| Formula | Symmetry | Functional | Remark | Result |
|---|---|---|---|---|
| Pu-In compound PuIn3 | #221 | HSE06 | not the ground state | total magnetic moment 5.59 μB per formula unit |
| P2O5 | Fdd2 | r2SCAN+rVV10 | - | total magnetic moment per formula unit 0.00 μB |
| barium rhenium fluoride BaReF6 | #166 | HSE06 | - | total magnetic moment per formula unit 3.00 μB |
| FeNiB | Ima2 | WC | - | net moment per formula unit 2.04 μB |